Calculated properties

Calculations on amorphous Al54La46 oxynitride with 14% N with r2SCAN+rVV10 (remark: a learned potential made the glass) yield a harmonic heat capacity (500 K) of 0.523 J/(g K) and a harmonic heat capacity (600 K) of 0.543 J/(g K).
With r2SCAN+rVV10, we obtain for non-crystalline Si0.55Zr0.25Ti0.2O2 (remark: a learned potential made the glass) a harmonic heat capacity (500 K) of 0.774 J/(g K) and a harmonic heat capacity (600 K) of 0.816 J/(g K).